formula & space group & functional & result \\
\hline
BiMoBaO$_{6}$ & No. 149 & r2SCAN meta-GGA & unit cell volume (Z = 1) 150.0 Å³; volume per atom 16.67 Å³ \\
Te & Pm-3m & PET-MAD-S 1.6 (machine-learned potential) & unit cell volume (1 atom) 32.43 Å³ \\
cubic Mg$_{2}$Ge & - & r2SCAN+D3(BJ) & unit cell volume (12 atoms) 251.9 Å³ \\
Cr$_{3}$P$_{4}$O$_{14}$ & No. 2 & r2SCAN+U & unit cell volume (Z = 2) 473.3 Å³ \\
GaV$_{6}$ScGe$_{5}$ & No. 187 & DFT (PBE) & unit cell volume (Z = 1) 200.2 Å³ \\
Pd$_{3}$Au & No. 166 & PET-OMAD-S (machine-learned potential) & unit cell volume (hexagonal axes) 181.7 Å³; number of atoms in the cell 12; volume per atom 15.14 Å³ \\
Hg$_{3}$Mg$_{2}$S$_{4}$Se & No. 160 & r2SCAN+SOC & unit cell volume (hexagonal axes) 754.4 Å³; number of atoms in the cell 30 \\
1T-TiLiSe$_{2}$ & - & revTPSS & unit cell volume 72.07 Å³; number of atoms in the cell 4; volume per atom 18.02 Å³ \\